First-principles data

Task: estimate the HSE06 hybrid DFT result for tetragonal Ga2AsP (001) [zincblende (100)] covered by tetragonal ZnSiAs2 (100), coincidence cell 4 (remark: not checked against measurements).
Answer: valence offset (film less substrate) 0.05 eV and conduction offset (film less substrate) -0.03 eV